compound & method & unit cell volume [Å³] \\
\hline
CdS (cubic, F-43m, 8 atoms per cell, 300 K) & experiment & 197.6 \\